Formula & Space group & Functional & Remark & Result \\
\hline
Ti4PdCu & P4/mmm & DFT (r2SCAN) & - & E$_f$ -0.29 eV per atom \\
MgZrPt$_2$Sb$_2$ & No. 122 & DFT (r2SCAN) & signs depend on the cell's orientation & piezoelectric coefficient e14 0.19 C/m2; piezoelectric coefficient e36 0.29 C/m2 \\